Formula  Space group  Theory  Conventional cell volume [Å³]  Number of atoms in the cell
Bi3GaBr3  Pm-3m, cubic  r2SCAN  227.0  7